Calculated properties

1. Ba5Pb3Cl (C2/m): r²SCAN E_above_hull 8 meV per atom, cohesive energy (E_coh) 3.34 eV per atom, electronic DOS g(EF) 0.11 per eV per atom, band value of the electronic specific heat coefficient 2.43 mJ/(mol K²), ρ 6.10 g/cm^3, E_form (SOC) -1.146 eV per atom
2. CoPt3O8 (R-3m): r2SCAN+rVV10 vibrational entropy S_vib at T = 50 K 14 J/(mol K), vibrational entropy S_vib at T = 100 K 44 J/(mol K), vibrational entropy S_vib at T = 200 K 113 J/(mol K), vibrational entropy S_vib at T = 298 K 184 J/(mol K), vibrational entropy S_vib at T = 600 K 354 J/(mol K), vibrational entropy S_vib at T = 1000 K 498 J/(mol K)
3. Hf2ZrC3 (P-3m1): r²SCAN heat capacity Cv at 50 K 16.2 J/(mol K), heat capacity Cv at 100 K 47.4 J/(mol K), heat capacity Cv at 200 K 88.2 J/(mol K), heat capacity Cv at 298 K 112.8 J/(mol K), heat capacity Cv at 600 K 138.0 J/(mol K), heat capacity Cv at 1000 K 145.2 J/(mol K)
4. MoMnIrGe (F-43m): r²SCAN E_above_hull 97 meV per atom, cohesive energy (E_coh) 5.21 eV per atom, electronic DOS g(EF) 0.32 per eV per atom, band value of the electronic specific heat coefficient 3.04 mJ/(mol K²), ρ 12.29 g/cm^3, E_form (SOC) -0.235 eV per atom
5. A15 V3Si (Pm-3n), shear strain of +1.5% between the [110] and [001] directions: PBEsol+DMFT electronic specific heat coefficient 23.988 mJ/(mol K²); vs experiment: unstrained V3Si (A15, Pm-3n): Sommerfeld coefficient 58 mJ/(mol K²) (non-transforming cubic sample, normal state in 18-19 T field, low-temperature specific heat)
6. ZnNiFe4O8 (R3m): r2SCAN+U heat capacity Cv at 50 K 27 J/(mol K), heat capacity Cv at 100 K 94 J/(mol K), heat capacity Cv at 200 K 210 J/(mol K), heat capacity Cv at 298 K 269 J/(mol K), heat capacity Cv at 600 K 325 J/(mol K), heat capacity Cv at 1000 K 340 J/(mol K)
7. rhombohedral AlF3: GGA-PBEsol average linear thermal expansion coefficient at 300 K 20.14 ppm/K, basal-plane linear expansion coefficient α⊥ at 300 K 28.90 ppm/K, c-axis coefficient of thermal expansion (CTE) at 300 K 2.613 ppm/K, Grüneisen γ(300 K) 0.703, isobaric heat capacity at 300 K 75.88 J/(mol K), 298.15 K entropy 68.60 J/(mol K); vs experiment: heat capacity 75.122 J/(mol K) (298.15 K), standard entropy 66.4 J/(mol K) (hexagonal, 298 K)
8. CaPt2Si2 (I4/mmm): r²SCAN E_above_hull 52 meV per atom, cohesive energy (E_coh) 5.52 eV per atom, electronic DOS g(EF) 0.47 per eV per atom, band value of the electronic specific heat coefficient 5.55 mJ/(mol K²), ρ 9.28 g/cm^3, E_form (SOC) -0.942 eV per atom
9. Fe3GaN (Pm-3m): r²SCAN lowest q = 0 optical phonon frequency ν_opt (minus sign if imaginary) 175.4 cm-1, average linear thermal expansion coefficient at 300 K 8.528 ppm/K, Grüneisen γ(300 K) 2.025, isobaric heat capacity at 300 K 107.50 J/(mol K), 298.15 K entropy 123.40 J/(mol K)
10. NiAgCu6 (Pmm2), (010) plane strained biaxially by -1%: PBEsol+DMFT electronic specific heat coefficient 10.152 mJ/(mol K²)
11. Ca2LaS3 (Immm): r²SCAN E_above_hull 58 meV per atom, cohesive energy (E_coh) 5.22 eV per atom, electronic DOS g(EF) 0.32 per eV per atom, band value of the electronic specific heat coefficient 4.50 mJ/(mol K²), ρ 3.65 g/cm^3
12. CuRh2O4 (I41/amd): r²SCAN E_above_hull 19 meV per atom, cohesive energy (E_coh) 4.59 eV per atom, electronic DOS g(EF) 0.33 per eV per atom, band value of the electronic specific heat coefficient 5.46 mJ/(mol K²), ρ 7.27 g/cm^3